First-principles data

CdHf(BO3)2 [#148] by r2SCAN => Eg (r2SCAN, no SOC) 4.57 eV